Computed values

π-Mg3FeAl9Si5 was studied in r2SCAN meta-GGA, where its energy above the hull (EAH) equals 32 meV atom⁻¹, its cohesive energy per atom equals 3.71 eV atom⁻¹, its N(EF) equals 0.21 per eV per atom, its Sommerfeld parameter γ from the bare DOS at EF equals 9.0 mJ/(mol K²) and its density ρ equals 2.89 g/cm^3.
Within r²SCAN+rVV10, C4H5LiO6 (P21) is found to have a CV at 50 K of 34 J/(mol K), a CV at 100 K of 72 J/(mol K), a CV at 200 K of 126 J/(mol K), a CV at 298 K of 173 J/(mol K), a CV at 600 K of 267 J/(mol K) and a CV at 1000 K of 325 J/(mol K).
ZrTi4Ni (P4/mmm) was studied in r2SCAN meta-GGA, where its energy above the hull (EAH) equals 63 meV atom⁻¹, its cohesive energy per atom equals 4.94 eV atom⁻¹, its N(EF) equals 0.97 per eV per atom, its Sommerfeld parameter γ from the bare DOS at EF equals 13.80 mJ/(mol K²) and its density ρ equals 5.60 g/cm^3.
NbFe4Pd (F-43m) was studied in r2SCAN meta-GGA, where its energy above the hull (EAH) equals 52 meV atom⁻¹, its cohesive energy per atom equals 4.93 eV atom⁻¹, its N(EF) equals 0.41 per eV per atom, its Sommerfeld parameter γ from the bare DOS at EF equals 5.82 mJ/(mol K²) and its density ρ equals 8.85 g/cm^3.